According to DFT (r2SCAN), Cu₂Zn (space group P3̄m1) has a resistivity at 300 K of a square wire 8 nm wide in r2SCAN, with any correction for spin-orbit coupling of 10.2 μΩ cm, a Drude lifetime of the electrons at 300 K in r2SCAN, with any correction for spin-orbit coupling of 19.4 fs, a phonon-limited resistivity at 77 K by Ziman's formula in r2SCAN, with any correction for spin-orbit coupling of 0.54 μΩ cm, a plasma energy in r2SCAN, with any correction for spin-orbit coupling of 8.76 eV, a rise of the phonon-limited resistivity with temperature at 300 K in r2SCAN, with any correction for spin-orbit coupling of 0.357 % per K and a ratio of the highest to the lowest resistivity by direction in r2SCAN, with any correction for spin-orbit coupling of 1.13.
According to DFT (r2SCAN), Y₃NiRh₂ (space group P3̄m1) (spin-orbit: if heavy) has a resistivity at 300 K of a square wire 8 nm wide in r2SCAN, with any correction for spin-orbit coupling of 24.2 μΩ cm.
According to DFT (r2SCAN), Ti₆Ge₅ (space group Ibam) has a resistivity at 300 K of a square wire 8 nm wide in r2SCAN, with any correction for spin-orbit coupling of 97.6 μΩ cm, a Drude lifetime of the electrons at 300 K in r2SCAN, with any correction for spin-orbit coupling of 6.7 fs, a phonon-limited resistivity at 77 K by Ziman's formula in r2SCAN, with any correction for spin-orbit coupling of 23.20 μΩ cm, a plasma energy in r2SCAN, with any correction for spin-orbit coupling of 2.05 eV, a rise of the phonon-limited resistivity with temperature at 300 K in r2SCAN, with any correction for spin-orbit coupling of 0.373 % per K and a ratio of the highest to the lowest resistivity by direction in r2SCAN, with any correction for spin-orbit coupling of 5.71.